chalcopyrite silver aluminum ditelluride by DFT-PBEsol => volume of the unit cell 476.6 Å³, number of formula units Z 4
CaB2SiO6 [R-3] by DFT-PBEsol => cell volume (hexagonal axes, Z = 3) 282.1 Å³, volume per atom 9.402 Å³